DFT results

Q: What does rVV10 give for a 2D form of TlRuOCl$_4$ (space group C2/m, no. 12) (2-layer slab) (remark: doubtful)?
A: The cleavage energy E$_{cl}$ is 0.40 J/m^2.

Q: What does r²SCAN+D3(BJ) give for a 2D form of MoWS$_3$Se (space group Cm, no. 8) (3-layer slab)?
A: The cleavage energy E$_{cl}$ is 0.49 J/m^2.

Q: What does r²SCAN+D3(BJ) give for a 2D form of Ga$_2$In$_2$SSe$_3$ (space group Pm, no. 6) (1L)?
A: The cleavage energy E$_{cl}$ is 0.25 J/m^2.

Task: estimate the r²SCAN+rVV10+SOC result for a 2D form of SnHf$_2$Se$_6$ (space group P$\bar{3}$1m, no. 162) (1L).
Answer: cleavage energy E$_{cl}$ 0.28 J/m^2

Q: What does rVV10 give for a 2D form of Pb$_2$GeBr$_6$ (space group P$\bar{3}$1m, no. 162) (1L)?
A: The cleavage energy E$_{cl}$ is 0.23 J/m^2.

Q: What does rVV10 give for a 2D form of SnGeO$_3$ (space group P2$_1$/c, no. 14) (2-layer slab)?
A: The cleavage energy E$_{cl}$ is 0.31 J/m^2.

Q: What does r²SCAN+D3(BJ) give for a 2D form of Sc$_2$CF$_2$ (space group R$\bar{3}$m, no. 166) (1L)?
A: The cleavage energy E$_{cl}$ is 0.33 J/m^2.